## Sc6Sn2As [P-62m]
DFT-r2SCAN results
calculated SOC-corrected band gap: 0.00 eV

## triclinic BaSb4Sr [P-1], (2,2) superlattice
PET-OMat-S (machine-learned potential) results
bulk modulus B: 28 GPa

## AlN(0001)–AuCu interface
DFT-r2SCAN results
γ_int: 1.81 J/m2

## cubic HgMg3Se4 [P-43m], temperature: 300 K
r2SCAN+rVV10 results
frequency at which the normalised accumulated lattice thermal conductivity for 100 nm crystallites reaches 50%: 67 cm⁻¹
frequency at which the normalised accumulated lattice thermal conductivity for 100 nm crystallites reaches 90%: 109 cm⁻¹

## La6Ga2NF [Fm-3m]
r2SCAN+rVV10 results
ωp: 3.35 eV
root mean square (RMS) electron velocity on the Fermi surface: 4.50 ×10⁵ m/s
ρλ: 20.7 ×10⁻¹⁶ Ω m²

## trigonal Ga5HfLa3O14 [P321]
DFT-r2SCAN results
shear modulus: 48.7 GPa
elastic modulus (E): 131 GPa
Poisson's ratio (μ): 0.34
density ρ: 6.30 g/cm^3
bulk modulus: 134 GPa
AU: 0.31

## cubic CMn4 [Pm-3m], with the lattice vectors of Mn4N
DFT-HSE06 results
bulk modulus B: 101 GPa

## Cu2CdSnSe2S2 [C2], electrons
r2SCAN + SOC results
remark: The undoped crystal's own electrons and holes change the coefficient by 10 μV/K or more up to 10¹⁸ per cm³ at 600 K and up to 10¹⁹ at 900 K, and the second set's often at heavier doping and lower temperature too. Those values hang on the gap, and on giving electrons and holes the same relaxation time. r2SCAN usually makes a gap too narrow. HSE06 gives these bands a gap of 0.83 eV
maximum S²σ/τ at room temperature: 0.72 ×10¹⁰ W/(m K² s)
maximum S²σ/τ at 600 K: 3.3 ×10¹⁰ W/(m K² s)
maximum S²σ/τ at 900 K: 8.9 ×10¹⁰ W/(m K² s)

## monoclinic Ga5Mg7 [C2/m]
DFT-r2SCAN results
Ga 4s PDOS at EF (states/eV/Ga atom): 0.11
Ga 4p PDOS at EF (states/eV/Ga atom): 0.41

## B1 NdTe(100)/cubic LaMg2(100)
r2SCAN+rVV10 results
work of separation W_sep: 1.02 J/m2
shortest nearest-neighbor distance across the interface: 3.09 angstrom
contact potential difference Φ(NdTe) − Φ(LaMg2): -0.190 eV

## monoclinic niobium triselenide [P21/m]
r2SCAN+rVV10 results
unscreened free-carrier plasma energy ħω_p: 1.75 eV
minimum unscreened plasma energy over polarizations: 0.48 eV
lowest plasmon frequency: 21.17 eV
solar absorptance of an opaque sample: 60 %
luminous transmittance of a 10 nm thick film: 33 %
width of the photon-energy range with hyperbolic dispersion: 0.18 eV
experimental value: plasma energy = 1.15 eV (along chain direction)

## monoclinic Cu2NiTi [P21/m], -1% equibiaxial strain in (001)
PET-OMAD-S (machine-learned potential) results
atomic volume: 12.1 Å3/atom

## Zr0.86Al0.08La0.06O1.93 glass
r2SCAN with HSE06's shift results
remark: a learned potential made the glass
calculated Tauc band gap: 5.11 eV
real part of the refractive index at 633 nm: 2.157

## O0.6Al0.4 glass, interstitial Pt
DFT-HSE06 results
remark: this method failed its lab check; a learned potential made the glass
site-to-site spread (1σ) of the (+3/+2) transition level above the valence band maximum: 0.39 eV
site-to-site spread (1σ) of the (+2/+1) transition level above the valence band maximum: 0.35 eV
site-to-site spread (1σ) of the (+1/0) transition level above the valence band maximum: 0.18 eV
site-to-site spread (1σ) of the (0/-1) transition level above the valence band maximum: 0.51 eV
site-to-site spread (1σ) of the (+2/0) transition level above the valence band maximum: 0.13 eV

## Y3Te4 [Pbam]
r2SCAN+rVV10 results
average QTAIM atomic volume of Y: 16.8 Å^3
average QTAIM atomic volume of Te: 46.0 Å^3

## SrCu(HF2)F4 [P-1]
DFT-HSE06 results
calculated min. direct gap: 4.00 eV
calculated SOC-corrected band gap: 3.91 eV